First-principles data

r2SCAN gives TiPt5Zn2 (space group I4/mmm) a cell volume V (16 atoms) of 234.4 Å³.